Simulation summary

1. Pb2GeSe3 [P-3m1, #164]: GGA-PBEsol unit cell volume 155.3 Å³, number of atoms in the cell 6
2. Ga6As5Sb [Cm, #8]: GFN1-xTB (tight binding) unit cell volume (Z = 2) 628.2 Å³, volume per atom 26.17 Å³
3. Cu7MgSb8F48 [Fm-3m]: r²SCAN unit cell volume (256 atoms) 4173 Å³, volume per atom 16.30 Å³
4. ZrSi5N8 [Pm, #6]: GGA-PBE unit cell volume 163.5 Å³, number of atoms in the cell 14
5. Sc3MgSi [P21/c, #14]: r²SCAN unit cell volume (Z = 16) 1748 Å³, volume per atom 21.85 Å³
6. C7H5O2Cl [P-1, #2]: r2SCAN+rVV10 unit cell volume 311.7 Å³, number of formula units Z 2
7. CaMgTe2 [Pna21, #33]: r²SCAN unit cell volume 576.5 Å³, number of atoms in the cell 16
8. ScInS2 [P-3m1, #164]: PET-MAD-S 1.6 (machine-learned potential) unit cell volume (4 atoms) 92.86 Å³
9. MgCd3SSe3 [Cm, #8]: HSE unit cell volume 438.6 Å³, number of formula units Z 2
10. Ba2Al3GaO8 [P1]: HSE unit cell volume (14 atoms) 211.6 Å³, volume per atom 15.11 Å³
11. GaAl3P3Sb [Amm2]: GGA-PBEsol unit cell volume 358.1 Å³, number of formula units Z 2
12. AgB3O5 [Pna21]: HSE unit cell volume (Z = 4) 372.2 Å³, volume per atom 10.34 Å³
13. Zn3CdSb4P4 [P1, #1]: GGA-PBEsol unit cell volume 276.0 Å³, number of formula units Z 1
14. Rb2AgAuH6 [I4/mmm]: r²SCAN unit cell volume (Z = 2) 323.6 Å³, volume per atom 16.18 Å³
15. Hf2IrPtCu2Al2 [P-4m2, #115]: GGA-PBEsol unit cell volume (8 atoms) 121.8 Å³
16. PbBi4Te7 [P-3m1, #164]: PBE+D3(BJ) unit cell volume (Z = 1) 404.1 Å³
17. Sr8ZnIn14GeSe16S16 [Pm, #6]: HSEsol unit cell volume (Z = 1) 1491 Å³
18. Ba3SrLa4N4Se4 [P1, #1]: GGA-PBEsol unit cell volume 457.7 Å³, number of formula units Z 1, volume per atom 28.61 Å³
19. Mo3S3I [R-3, #148]: r2SCAN+rVV10 unit cell volume (hexagonal axes, Z = 6) 842.9 Å³
20. Zn4GeSb3 [Pm-3m, #221]: GAM unit cell volume (8 atoms) 191.4 Å³
21. In4PN3 [P-43m, #215]: GFN1-xTB (tight binding) unit cell volume 157.1 Å³, number of atoms in the cell 8, volume per atom 19.64 Å³
22. KSr2YTe4 [Cmmm]: r2SCANh unit cell volume 586.6 Å³, number of formula units Z 2
23. C22H12Te4 [P-1, #2]: r2SCAN+D3(BJ) unit cell volume 970.2 Å³, number of formula units Z 2
24. CuGaTeS [Cc]: GGA-PBEsol unit cell volume 354.8 Å³, number of atoms in the cell 16, volume per atom 22.18 Å³